compound & space group & system & theory & remark & surface energy [J/m²] \\
\hline
Pd$_8$Cu$_2$In(001) surface & C2/m, No. 12 & 11.8 Å thick film & DFT (r2SCAN) & - & 1.80 \\
Ba$_2$MoO$_5$(100) surface & Pna2$_1$, No. 33 & - & DFT (r2SCAN) & - & 0.55 \\
SbAsTe$_3$(401) surface & C2/m, No. 12 & - & r2SCAN+rVV10 & - & 0.23 \\
BaSc2(SeO3)4 & P-1 & (001) surface, ending in half a plane of BaSc over 2 O & DFT (r2SCAN) & - & 0.69 \\
AgBe2AlTe4 & I-42m & (102) surface & DFT (r2SCAN) & - & 0.34 \\
Mg2CuNiGe2 & Ibam & (010) surface, 12.3 Å film & hybrid DFT (HSE06) & doubtful: it includes the strain energy of another functional's geometry & 0.91 \\
Sc4ZrAu5 & P4/m & (111) surface & DFT (r2SCAN) & - & 1.43 \\
Al$_3$PAs$_2$(100) surface & C2, No. 5 & 5.9 Å thick film & optPBE-vdW & doubtful: it includes the strain energy of another functional's geometry & 0.98 \\